DFT results

CaPd12Sn3 (space group P4/mmm), substitutional Sb on the Sn site (site 2 of 2), 1-in-6 replacement
functional: r2SCAN
density of states within about 0.4 eV of the Fermi level: 0.426 states/eV per atom

tetragonal In(001) on trigonal La2O2S(01-11)
functional: r²SCAN+rVV10
shortest distance across: 2.30 Å
interface dipole: 0.982 eV